compound; symmetry; functional; result
cubic AuRhMg2; Fm-3m, no. 225; r2SCAN+SOC; "volume of the conventional unit cell 251.8 Å³; number of atoms in the cell 16"
tetragonal PdSc5Ge4; P4/mmm, no. 123; PET-OMat-S (machine-learned potential); "volume of the conventional unit cell 188.8 Å³; number of formula units Z 1"
orthorhombic Zn4CdO5; Pmn2_1, no. 31; DFT (r2SCAN); "volume of the conventional unit cell 972.8 Å³; number of formula units Z 8"
tetragonal ordered Ge0.875Si0.125; P-4m2, no. 115; GFN1-xTB (tight binding); "volume of the conventional unit cell (8 atoms) 192.4 Å³; volume per atom 24.05 Å³"
hexagonal AlNaAsH; P6_3mc, no. 186; CAM-B3LYP; "volume of the conventional unit cell (Z = 2) 149.4 Å³; volume per atom 18.68 Å³"
rhombohedral WNiF6; R-3, no. 148; r2SCAN+rVV10; volume of the conventional unit cell (hexagonal axes, 24 atoms) 292.7 Å³
orthorhombic SnSi5; Imm2, no. 44; PET-OMat-S (machine-learned potential); "volume of the conventional unit cell 270.6 Å³; number of atoms in the cell 12"
hexagonal FeS; P6_3/mmc, no. 194; PET-OMat-S (machine-learned potential); "volume of the conventional unit cell 48.87 Å³; number of atoms in the cell 4; volume per atom 12.22 Å³"
trigonal IrSnCs2O6; P-3m1, no. 164; DFT (r2SCAN); "volume of the conventional unit cell (10 atoms) 197.1 Å³; volume per atom 19.71 Å³"
trigonal Al3NPAs; P3m1, no. 156; DFT (PBEsol); volume of the conventional unit cell (Z = 1) 105.3 Å³
BeZnSi2P4; C2; DFT (r2SCAN); "volume of the conventional unit cell 568.6 Å³; number of formula units Z 4"
rhombohedral ZrTe2; R-3m, no. 166; r2SCAN+rVV10; "volume of the conventional unit cell (hexagonal axes) 288.7 Å³; number of atoms in the cell 9"